First-principles data

| compound | symmetry | case | method | (1+/0) charge transition level above the VBM [eV] | donor ionization energy (1+/0) [eV] | acceptor ionization energy (0/1-) [eV] | (0/1-) charge transition level below the CBM [eV] | (1-/2-) charge transition level above the VBM [eV] | (1-/2-) charge transition level below the CBM [eV] |
|---|---|---|---|---|---|---|---|---|---|
| Sr6ZrO8 | Fm-3m | Nb on Zr's site | HSE06 | 4.31 | 0.99 | 4.98 | 0.32 | 5.28 | 0.02 |